Simulation summary

[r2SCAN+U] FeSc2PuO8 (Cmmm): energy above hull (E_hull) = 66 meV per atom, crystallographic density Dx = 5.92 g/cc, formation energy with SOC = -2.907 eV per atom
[r2SCAN+U] FeO6Se2 (P2_1/c, #14): energy above hull (E_hull) = 85 meV per atom, crystallographic density Dx = 3.86 g/cc
[r2SCAN+rVV10] Br8H2KU (P-1, #2): energy above hull (E_hull) = 3 meV per atom, cohesive energy per atom = 3.09 eV per atom, crystallographic density Dx = 4.00 g/cc, formation energy with SOC = -1.149 eV per atom
[r2SCAN+rVV10] Bi2La5Rh (Pnma, #62): energy above hull (E_hull) = 0.0 meV per atom, cohesive energy per atom = 4.92 eV per atom, crystallographic density Dx = 7.90 g/cc, formation energy with SOC = -0.903 eV per atom
[r2SCAN+rVV10] Bi2S4Zn (Fd-3m, #227): energy above hull (E_hull) = 91 meV per atom, cohesive energy per atom = 3.24 eV per atom, crystallographic density Dx = 5.88 g/cc, formation energy with SOC = -0.412 eV per atom
[r2SCAN+rVV10] Ag2BeSe4Sn (I-4, #82): energy above hull (E_hull) = 15 meV per atom, cohesive energy per atom = 3.50 eV per atom, crystallographic density Dx = 5.68 g/cc, formation energy with SOC = -0.432 eV per atom
[r2SCAN+rVV10] neptunium tetrachloride (NpCl4) (I4_1/amd, #141): energy above hull (E_hull) = 0.0 meV per atom, cohesive energy per atom = 4.21 eV per atom, crystallographic density Dx = 4.92 g/cc, formation energy with SOC = -2.177 eV per atom [measured: density = 4.92 g/cm³ (ThCl4 type, body-centred tetragonal, X-ray density, X-ray diffraction), formation enthalpy = -992 kJ/mol (tetragonal, 298 K)]
[r2SCAN+rVV10] C28H12F4I2N2 (P-1, #2): energy above hull (E_hull) = 401 meV per atom, cohesive energy per atom = 5.43 eV per atom, crystallographic density Dx = 2.10 g/cc, formation energy with SOC = -0.010 eV per atom